LDA gives ScTe2 in P-1 a volume of 27.9 Å³/atom. r²SCAN+rVV10 with HSE06 band edges gives a Re-for-W substitution in rhombohedral S2W a zero phonon line (hole capture at charge 0) of 1.09 eV, a relaxation energy (hole capture at charge 0) of 0.15 eV, a mean phonon energy (hole capture at charge 0) of 22 meV, a lower bound on the Huang Rhys factor (hole capture at charge 0) of 6.9, a classical barrier to nonradiative capture (hole capture at charge 0) of 1.47 eV and an emission peak if radiative (hole capture at charge 0) of 0.94 eV. r²SCAN gives Co3Ga4Ir in I4/mmm an electrons per atom (filled shells, Ga 4p) of 2.3 and a band centre from the Fermi level (filled shells, Ga 4p) of -4.79 eV. r²SCAN predicts that HfRh2Sn in I4/mmm has an electrons per atom (filled shells, Rh 4d) of 8.4, a band centre from the Fermi level (filled shells, Rh 4d) of -3.16 eV, an electrons per atom (filled shells, Hf 5d) of 2.9, a band centre from the Fermi level (filled shells, Hf 5d) of -3.41 eV, an electrons per atom (filled shells, Sn 5s) of 1.2 and a band centre from the Fermi level (filled shells, Sn 5s) of -9.04 eV. r²SCAN predicts that the B4Ir4Sr(110) surface in P4_2/n (top layer half a plane of Sr, then B) has an outer atoms move out from slab middle (Sr) of 0.00 Å. r²SCAN gives Ag4Se5Te in I4/m a rms displacement at 298 K (Ag, c) of 0.128 Å, a rms displacement at 298 K (Ag, perpendicular to c) of 0.121 Å, a rms displacement at 298 K (Te, c) of 0.084 Å, a rms displacement at 298 K (Te, perpendicular to c) of 0.108 Å, a rms displacement at 298 K (Se, c) of 0.152 Å and a rms displacement at 298 K (Se, perpendicular to c) of 0.136 Å. r²SCAN+rVV10 gives the (101) surface of TbZrSb in I4/mmm (ending in Tb over Zr) a work function of 3.49 eV. r²SCAN+rVV10 predicts that CuMgTe3Zn in C2/m has a volume of 28.1 Å³/atom. r²SCAN gives CsH4In in F-43m an electron effective mass of 0.73 m_e. r²SCAN+rVV10 with HSE06 band edges predicts that Au(111) on TeO2(101) (paratellurite structure) has an electron barrier of 1.82 eV. r²SCAN predicts that V4CrNi in P4/mmm has a mean Bader basin volume (V) of 11.8 Å³, a mean Bader basin volume (Cr) of 13.5 Å³ and a mean Bader basin volume (Ni) of 14.8 Å³. r²SCAN gives AuGa2Mg in Cmcm an elastic constant (C44) of 39.8 GPa, an elastic constant (C55) of 46.5 GPa and an elastic constant (C66) of 17.1 GPa. r²SCAN predicts that HfTi2Ni2Pd2As4 in Pm has a plasma frequency of 0.90 eV, a rms Fermi velocity of 1.98 ×10⁵ m/s, a resistivity times mean free path of 132 ×10⁻¹⁶ Ω m², a lowest plasma frequency of 0.59 eV, a highest plasma frequency of 1.13 eV and a resistivity times mean free path along best axis of 87.5 ×10⁻¹⁶ Ω m². r²SCAN with HSE06 band edges gives Sb on AlAs(110) (remark: this method failed a lab check: a barrier's change between two contacts on one III–V crystal; this method failed a lab check: a barrier's change between two nitrides or other such compounds on Si or Ge) an electron barrier of 0.83 eV and a hole barrier of 1.16 eV. r²SCAN+rVV10 predicts that Bi2MoO6(110) (Pca2_1) with a ZrRh3(100) (Pm-3m) overlayer (remark: this method failed a lab check: work of separation) has a work of separation of 1.96 J/m². r²SCAN predicts that NSc4Zr in C2/c has a formation energy of -0.67 eV/atom.